First-principles data

| crystal | symmetry | method | result |
|---|---|---|---|
| monoclinic ordered LiSn0.5Ge0.5Se2 | Cm | r2SCAN+rVV10 | germanium electric field gradient (V_zz) 2.47 ×10²¹ V/m²; Ge-site field-gradient asymmetry parameter 0.67; Ge quadrupolar coupling constant C_Q (absolute value) 11.7 MHz; highest ν_NQR(Ge) 1.88 MHz |
| orthorhombic IrRhTi2 | Cmcm | DFT-r2SCAN | rhodium electric field gradient (V_zz) -5.09 ×10²¹ V/m² |
| orthorhombic Ag2AsO4 | Fddd | DFT-r2SCAN | silver electric field gradient (V_zz) -3.26 ×10²¹ V/m²; Ag-site field-gradient asymmetry parameter 0.52; arsenic electric field gradient (V_zz) -1.14 ×10²¹ V/m²; As-site field-gradient asymmetry parameter 0.01; As quadrupolar coupling constant C_Q (absolute value) 8.58 MHz; highest ν_NQR(As) 4.29 MHz |
| monoclinic Sn2Ag5Te7 | C2 | r2SCAN+rVV10 | tin electric field gradient (V_zz) 7.67 ×10²¹ V/m²; Sn-site field-gradient asymmetry parameter 0.10 |
| orthorhombic Pb2InPt2RhCe3 | Amm2 | DFT-r2SCAN | rhodium electric field gradient (V_zz) 6.29 ×10²¹ V/m² |
| cubic FeY3Ca | Pm-3m | DFT-r2SCAN | calcium electric field gradient (V_zz) 0.00 ×10²¹ V/m²; yttrium electric field gradient (V_zz) -8.44 ×10²¹ V/m²; Y-site field-gradient asymmetry parameter 0.00; iron electric field gradient (V_zz) 0.00 ×10²¹ V/m² |
| tetragonal Bi3SnAu4Ba2 | P-4m2 | r2SCAN+rVV10 | barium electric field gradient (V_zz) -1.18 ×10²¹ V/m²; Ba-site field-gradient asymmetry parameter 0.32; Ba quadrupolar coupling constant C_Q (absolute value) 6.75 MHz; highest ν_NQR(Ba) 3.43 MHz; tin electric field gradient (V_zz) -14.2 ×10²¹ V/m²; Sn-site field-gradient asymmetry parameter 0.00 |
| tetragonal ThAgNaBr6 | P4_2nm | r2SCAN+rVV10 | thorium electric field gradient (V_zz) -3.77 ×10²¹ V/m²; Th-site field-gradient asymmetry parameter 0.74; Th quadrupolar coupling constant C_Q (absolute value) 284 MHz; highest ν_NQR(Th) 78.4 MHz |
| monoclinic C10H10Cu2O12 | P2_1/c | r2SCAN+rVV10 | copper electric field gradient (V_zz) 22.8 ×10²¹ V/m²; Cu-site field-gradient asymmetry parameter 0.47; Cu quadrupolar coupling constant C_Q (absolute value) 121 MHz; highest ν_NQR(Cu) 63.0 MHz |
| MgPd8Te2 | C2/m | DFT-r2SCAN | magnesium electric field gradient (V_zz) 0.42 ×10²¹ V/m²; Mg-site field-gradient asymmetry parameter 0.73; Mg quadrupolar coupling constant C_Q (absolute value) 2.03 MHz; highest ν_NQR(Mg) 0.561 MHz; tellurium electric field gradient (V_zz) -7.66 ×10²¹ V/m²; Te-site field-gradient asymmetry parameter 0.86 |
| triclinic Ti8MgO16 | P1 | r2SCAN+U | magnesium electric field gradient (V_zz) -2.88 ×10²¹ V/m²; Mg-site field-gradient asymmetry parameter 0.68; Mg quadrupolar coupling constant C_Q (absolute value) 13.8 MHz; highest ν_NQR(Mg) 3.86 MHz |
| orthorhombic AlBa4Si3 | Pmm2 | DFT-r2SCAN | aluminum electric field gradient (V_zz) 1.76 ×10²¹ V/m²; Al-site field-gradient asymmetry parameter 0.26; Al quadrupolar coupling constant C_Q (absolute value) 6.22 MHz; highest ν_NQR(Al) 1.84 MHz |